α-SnS (Pnma) | HSE06 with spin-orbit coupling | excess of the least direct gap over the band gap by HSE06 with spin-orbit coupling 0.30 eV | narrowing of HSE06's band gap by spin-orbit coupling 0.02 eV
PbGeS2 (#26) | HSE06 with spin-orbit coupling | excess of the least direct gap over the band gap by HSE06 with spin-orbit coupling 0.43 eV